Simulation summary

- Mn2In2O7 (Fd-3m), gap: HSE06, wavelength: 589, thickness: 200: r2SCAN+U computed Kane parameter E_p for the transition across the lowest direct bandgap 0.00 eV
- MgGe(BO3)2 (R-3): r2SCAN computed Kane parameter E_p for the transition across the lowest direct bandgap 2.35 eV
- Y3Sc2Ga3O12 garnet, gap: HSE06, wavelength: 589, thickness: 500: r2SCAN computed Kane parameter E_p for the transition across the lowest direct bandgap 4.25 eV
- TiV2O4 (Pnma): r2SCAN+U computed Kane parameter E_p for the transition across the lowest direct bandgap 0.00 eV, computed energy of the absorption threshold above the fundamental gap 0.22 eV, birefringence (λ = 589 nm) 0.608, refractive index at 589 nm 2.99
- MoTe2 (R3m), gap: HSE06, wavelength: 2000, thickness: 500: r2SCAN computed Kane parameter E_p for the transition across the lowest direct bandgap 1.50 eV